Computed values

orthorhombic La2HfSe5 (Pnma) by r2SCAN meta-GGA → unit cell volume 801.0 Å³, number of atoms in the cell 32
tetragonal Pd2ZnIn2 (P4/mbm) by PET-OMAD-S (machine-learned potential) (remark: doubtful: it relaxed to a cell whose proportions differ from the given one's by over 8%) → unit-cell volume (Z = 2) 176.8 Å³